Simulation summary

LaRuIrAsP (space group C2221, orthorhombic)
functional: PET-MAD-S 1.6 (machine-learned potential)
volume of the unit cell: 376.6 Å³
number of formula units Z: 4

RbIF (space group I4/mmm, tetragonal)
functional: r²SCAN
volume of the unit cell: 366.0 Å³
number of atoms in the cell: 12

MoNi2Si3 (space group R3m)
functional: GGA-PBEsol
remark: doubtful: it relaxed to a cell whose proportions differ from the given one's by over 8%
volume of the unit cell (hexagonal axes, Z = 3): 243.5 Å³

Ti4Tc intermetallic (space group Pmmn, orthorhombic)
functional: r²SCAN
volume of the unit cell (Z = 4): 327.0 Å³
volume per atom: 16.35 Å³

Mg2TiNi2 intermetallic (space group P-3m1, trigonal)
functional: r²SCAN
volume of the unit cell: 80.35 Å³
number of atoms in the cell: 5

molybdenum triboride (space group R-3m, rhombohedral)
functional: HSE06
volume of the unit cell (hexagonal axes, 24 atoms): 216.6 Å³

HfTiAl intermetallic (space group P63/mmc, hexagonal)
functional: r²SCAN
volume of the unit cell (Z = 2): 108.6 Å³

SnReS4 (tin rhenium sulfide) (space group R3m, rhombohedral)
functional: r²SCAN+rVV10
volume of the unit cell (hexagonal axes, Z = 3): 364.5 Å³

Ba2In2Sb3 (barium indium antimonide) (space group C2/m, monoclinic)
functional: r²SCAN+rVV10
volume of the unit cell: 994.8 Å³
number of formula units Z: 4

CaZn2N2 (calcium zinc nitride) (space group P-3m1, trigonal)
functional: vdW-DF-cx
volume of the unit cell (Z = 1): 60.65 Å³

Sr2FeTaO6 (strontium iron tantalum oxide) (space group P21/c, monoclinic)
functional: r²SCAN+U
volume of the unit cell (Z = 2): 250.6 Å³

CaLa2SbN (space group P4/mmm, tetragonal)
functional: GGA-PBEsol
volume of the unit cell: 121.6 Å³
number of formula units Z: 1

Pb2GeSi5 (space group Cmm2)
functional: PET-OMat-S (machine-learned potential)
volume of the unit cell (16 atoms): 407.4 Å³

Hf6CuP2 (hafnium copper phosphide) (space group P-62m, hexagonal)
functional: r²SCAN
volume of the unit cell: 163.3 Å³
number of atoms in the cell: 9

AgTlSe2 (silver thallium selenide) (space group I-42d, tetragonal)
functional: GGA-PBEsol
volume of the unit cell (Z = 4): 454.7 Å³

Li6Mn2ON2S (space group R3m, rhombohedral)
functional: r²SCAN
volume of the unit cell (hexagonal axes, 36 atoms): 388.1 Å³

Sn2TeS (space group P4/mmm, tetragonal)
functional: r²SCAN
volume of the unit cell: 114.5 Å³
number of atoms in the cell: 4

Zn4Br7Cl (space group Fmm2, orthorhombic)
functional: rVV10
volume of the unit cell: 1353 Å³
number of atoms in the cell: 48

UPtSn intermetallic (space group P-62m, hexagonal)
functional: PET-OMat-S (machine-learned potential)
volume of the unit cell: 200.2 Å³
number of atoms in the cell: 9

Ga4AlBN6 (space group P3m1, trigonal)
functional: r²SCAN0
volume of the unit cell (Z = 1): 122.2 Å³

MnFe11Ag4Pd2Ni2 (space group I4mm, tetragonal)
functional: r²SCAN
volume of the unit cell (40 atoms): 542.0 Å³

rock salt indium arsenide
functional: SCAN+rVV10
volume of the unit cell (8 atoms): 181.3 Å³

Cd2Be2SeTe3 (space group P3m1, trigonal)
functional: B1WC
volume of the unit cell: 209.9 Å³
number of formula units Z: 1

InScN2 (space group Pmc21)
functional: LDA
volume of the unit cell: 115.7 Å³
number of atoms in the cell: 8